Formula, Space group, Method, Remark, Result
MgCaBaSbP, Cmc2₁, r²SCAN and r²SCAN+rVV10, signs depend on the cell's orientation, linear electro-optic coefficient r33 4.57 pm/V; linear electro-optic coefficient r13 -1.20 pm/V; linear electro-optic coefficient r42 -0.91 pm/V; linear electro-optic coefficient r23 0.88 pm/V; linear electro-optic coefficient r51 -0.44 pm/V
bismuth tantalum oxide BiTaO₄, Pnc2, r²SCAN, signs depend on the cell's orientation, linear electro-optic coefficient r51 10.2 pm/V; linear electro-optic coefficient r33 6.59 pm/V; linear electro-optic coefficient r23 5.09 pm/V; linear electro-optic coefficient r13 4.86 pm/V; linear electro-optic coefficient r42 3.82 pm/V
CsNa₂Be₆B₅O₁₅, C2, r²SCAN, signs depend on the cell's orientation, linear electro-optic coefficient r41 0.13 pm/V; linear electro-optic coefficient r12 -0.07 pm/V
huntite-type ErAl₃B₄O₁₂, -, r²SCAN, signs depend on the cell's orientation, linear electro-optic coefficient r11 -1.35 pm/V; linear electro-optic coefficient r41 -0.11 pm/V
wurtsalt ZrZnN₂, -, r²SCAN, signs depend on the cell's orientation, linear electro-optic coefficient r22 2.23 pm/V; linear electro-optic coefficient r51 1.73 pm/V; linear electro-optic coefficient r13 -0.72 pm/V; linear electro-optic coefficient r33 0.41 pm/V
yttrium titanium molybdenum oxide Y₂TiMoO₈, I4̄, r²SCAN, signs depend on the cell's orientation, linear electro-optic coefficient r41 -3.87 pm/V; linear electro-optic coefficient r63 -2.64 pm/V; linear electro-optic coefficient r13 -1.64 pm/V; linear electro-optic coefficient r51 -1.09 pm/V
InMg₂SbN₄, Pmn2₁, r²SCAN, signs depend on the cell's orientation, linear electro-optic coefficient r33 -1.99 pm/V; linear electro-optic coefficient r23 0.73 pm/V; linear electro-optic coefficient r13 0.67 pm/V; linear electro-optic coefficient r51 0.34 pm/V; linear electro-optic coefficient r42 0.22 pm/V
Ba₄Sb₂O, I4mm, r²SCAN and r²SCAN+rVV10, signs depend on the cell's orientation, linear electro-optic coefficient r33 -5.36 pm/V; linear electro-optic coefficient r51 4.22 pm/V; linear electro-optic coefficient r13 2.83 pm/V